Calculated properties

[r2SCAN] orthorhombic Sr2Pd2Ge3 in Cmcm: colour CIELAB (L*) = 69, colour CIELAB (a*) = 1, colour CIELAB (b*) = -4, colour CIELAB (C*) = 5
[HSE06] tetragonal Cu6TiNbSe8 in P-42m: calculated band gap = 0.00 eV
[PBEsol] Co2Ni7, (11-20) surface slab, ~8 Å thick ({211} of the parent cubic lattice), outermost Ni replaced by Al: net moment = 0.65 μB/atom
[r2SCAN+U] monoclinic KTi(SO4)2·H2O in P21/m: calculated band gap = 2.02 eV
[r2SCAN] monoclinic BaRh(PO4)2 in C2/m, 600 K: frequency below which heat is carried (50%) = 120 cm-1, frequency below which heat is carried (90%) = 433 cm-1
[r2SCAN+rVV10 shifted to the HSE06 gap] Cs2MnAlS4 in Fddd: calculated onset above band gap = 0.04 eV, onset of direct absorption at 10 per μm = 2.74 eV, efficiency of an ideal solar cell 0.5 μm thick by direct absorption = 23.1 %
[r2SCAN+U] triclinic CuU3O10 in P-1: energy above hull = 0.0 meV/atom, density = 7.55 g/cm³, formation energy with spin-orbit coupling = -3.030 eV/atom
[r2SCAN+U+rVV10] NiCo2O6 in C2/m: Curie Weiss temperature = -59 K
[r2SCAN] rock-salt CeN: shear modulus = 80 GPa, Young's modulus = 196 GPa
[LDA] rhombohedral Sr2BeAl in R3m: density = 2.83 g/cm³, energy above competing phases = 194 meV/atom, states at Fermi level = 1.21 per eV per atom
[r2SCAN+rVV10] (100)-oriented triclinic KSrRh3PtBi4 surface in P-1: surface energy = 0.79 J/m2
[r2SCAN] orthorhombic Sc2Co2Zn in Immm: lattice constant a = 3.966 Å, lattice constant b = 5.190 Å, lattice constant c = 7.493 Å, density = 5.882 g/cm³, mean distance to the nearest neighbour = 2.429 Å, shortest distance between two atoms = 2.196 Å
[r2SCAN] tetragonal Mg3In2Bi in P4/mmm: electrons per atom (filled shells, Bi 6p) = 3.9, band centre from the Fermi level (filled shells, Bi 6p) = -3.22 eV
[r2SCAN with HSE06 band edges] monoclinic Ga4SnS7 in Pc, F incorporated on the S sublattice, Wyckoff position 2a (0.36, 0.42, 0.69) (remark: further charges may be stable): transition level above valence band (+1/-1) = 2.11 eV, transition level below conduction band (+1/-1) = 1.13 eV, transition level above valence band (-1/-3) = 2.88 eV, transition level below conduction band (-1/-3) = 0.37 eV
[r2SCAN] tetragonal Cu2AuAsSe4 in I-42m: absorption of a small sphere in water (400 to 700 nm) = 14 μm²/μm³, absorption of a small sphere in water (700 to 1350 nm) = 8.4 μm²/μm³
[r2SCAN+U] trigonal AcCrOsO6 in P312: states at the Fermi level = 0.079 per eV per atom